Calculated properties

1. scandium ruthenium germanide ScRuGe2 (space group Pbam, orthorhombic), (110)-oriented surface, terminated by 2 Ge, with 2 Sc and ScRu2Ge4 beneath: r²SCAN surface energy 1.30 J m-2
2. 2H-BaNiO3 (space group P63/mmc), O vacancy: r2SCAN with HSE06 band edges transition level ε(+2/+1) measured from the VBM 1.10 eV, transition level ε(+2/+1) measured down from the CBM 2.15 eV, transition level ε(+1/0) measured from the VBM 1.79 eV, transition level ε(+1/0) measured down from the CBM 1.46 eV, transition level ε(0/-1) measured from the VBM 2.46 eV, transition level ε(0/-1) measured down from the CBM 0.79 eV
3. MgTeMoO6 (space group P21212), sheet, 2 layers: HSE calculated minimum vertical band gap 4.368 eV, mh* (harmonic average over directions) 2.957 mₑ
4. Fe2AlB2 (space group Cmmm), neutral B vacancy, B-rich: r²SCAN formation energy E_f 0.97 eV